| Crystal | Symmetry | Method | Result |
|---|---|---|---|
| CuScSe₂ | P3̄m1, no. 164 | r²SCAN | cell volume V 77.25 Å³; number of atoms in the cell 4 |
| zincblende SiGe | - | DFT-LDA | volume of the conventional unit cell 166.2 Å³; number of formula units Z 4; volume per atom 20.77 Å³ |
| ordered Na₀.₇₅Li₀.₂₅Cl₀.₅I₀.₅ | C2, no. 5 | r²SCAN | volume of the conventional unit cell (16 atoms) 530.7 Å³; volume per atom 33.17 Å³ |
| Ir₂BaO₆ | P3̄1m, no. 162 | DFT-LDA | unit cell volume (Z = 1) 130.0 Å³; volume per atom 14.45 Å³ |